First-principles data

formula, symmetry, case, functional, result
Fe8Co, I4/mmm, -, r2SCAN meta-GGA, "near-Fermi-level density of states (DOS, window half-width ≈ 0.4 eV) 0.612 states/eV per atom; spin polarisation in the vicinity of the Fermi level -55.86 %; highest spin magnetic moment among all atomic sites 2.833 Bohr magnetons"
VCoS3, P21/m, -, rVV10, "near-Fermi-level density of states (DOS, window half-width ≈ 0.4 eV) 0.596 states/eV per atom"
Al3NiMg2, P63/mmc, "neutral vacant Mg site, 36-atom simulation cell", HSE06 hybrid DFT, "near-Fermi-level density of states (DOS, window half-width ≈ 0.4 eV) 0.274 states/eV per atom"
In2Cu2NiRhZr2, P-4m2, "neutral In-on-Ni antisite defect, 32-atom simulation cell", HSE06 hybrid DFT, "near-Fermi-level density of states (DOS, window half-width ≈ 0.4 eV) 0.348 states/eV per atom"